Computed values

| Crystal | Space group | Case | Functional | Remark | Result |
|---|---|---|---|---|---|
| orthorhombic FeTaP | Pnma | conduction-band electrons | r2SCAN with spin–orbit coupling | The undoped crystal's own electrons and holes change the coefficient by 10 μV/K or more up to 10²¹ per cm³ at 300 K, up to 10²¹ at 600 K and up to 10²¹ at 900 K, and the second set's often at heavier doping and lower temperature too. Those values hang on the overlap, and on giving electrons and holes the same relaxation time. r2SCAN can close a real gap. HSE06 gives these bands no gap | maximum PF/τ at 300 K 0.14 ×10¹⁰ W/(m K² s); maximum PF/τ at 600 K 0.23 ×10¹⁰ W/(m K² s); maximum PF/τ at 900 K 0.27 ×10¹⁰ W/(m K² s) |
| BaSrCa2Ni | P4/mmm | - | r2SCAN | - | EFG V_zz (Ba) -4.62 ×10²¹ V/m²; quadrupole asymmetry parameter for barium 0.00; magnitude of e²qQ/h at the Ba site 26.4 MHz; highest Ba NQR frequency 13.2 MHz; EFG V_zz (Sr) -1.22 ×10²¹ V/m²; quadrupole asymmetry parameter for strontium 0.00 |
| NiPd2S2 | Ibam | - | r2SCAN | - | Fermi-level density of states 0.63 per eV per atom |
| Sc2Fe2B2C | C2/m | - | r2SCAN | - | minimum Fe–C interatomic distance 1.75 angstrom; minimum Fe–B interatomic distance 1.96 angstrom; minimum Sc–C interatomic distance 2.34 angstrom |
| orthorhombic lanthanum nickel carbide (LaNiC2) | Amm2 | - | r2SCAN | - | electrical resistivity of a square nanowire 8 nm wide at 300 K (r2SCAN, with any SOC correction) 71.5 uOhm cm; Drude relaxation time at 300 K (r2SCAN, with any spin-orbit correction) 6.2 fs; phonon-limited resistivity at 77 K from the Ziman formula (r2SCAN, including any spin-orbit correction) 8.20 uOhm cm; unscreened free-carrier plasma energy (r2SCAN meta-GGA, any SOC correction included) 3.16 eV; r2SCAN phonon-limited temperature coefficient of resistivity α at 300 K with any correction for spin-orbit coupling 0.424 % per K; r2SCAN electrical resistivity anisotropy ratio (max/min, including any SOC correction) 1.81 |
| Ag(111) bonded to HfO2(111) (baddeleyite type) | - | - | r2SCAN+rVV10 with HSE06 band edges | - | Schottky barrier to the conduction band 1.80 eV |
| Ru2MnAl | Fm-3m | (110) surface, ending in Ru2MnAl over Ru2MnAl | r2SCAN | - | γ_surf 2.64 J m-2 |
| orthorhombic Zr3Si | Pnma | - | r2SCAN | - | 4d orbital population per Zr atom (occupied states) 3.1; occupied Zr 4d band center relative to the Fermi level -1.41 eV; 3p orbital population per Si atom (occupied states) 3.1; occupied Si 3p band center relative to the Fermi level -2.63 eV |
| orthorhombic AlZn2LaSi | Imm2 | - | r2SCAN | - | La 5d contribution to N(E_F) in states per eV per La atom 0.36; La 4f contribution to N(E_F) in states per eV per La atom 0.13; Zn 3d contribution to N(E_F) in states per eV per Zn atom 0.008; Al 3p contribution to N(E_F) in states per eV per Al atom 0.15; Si 3p contribution to N(E_F) in states per eV per Si atom 0.22 |
| Co3Ni2Ir4 | C2/m | - | r2SCAN | - | ρλ figure of merit along the worst transport axis 13.6 ×10⁻¹⁶ Ω m²; current spin polarization 17 % |
| monoclinic Pt8Rh4Li6Ge3Si3 | C2/m | - | r2SCAN | - | V/N 13.0 A^3/atom |
| tetragonal platinum (Pt) | I4/mmm | - | AM05 | - | DOS near E_F (about ±0.2 eV) 1.137 states/eV per atom; Fermi velocity averaged over the Fermi surface 6.500 10⁵ m/s |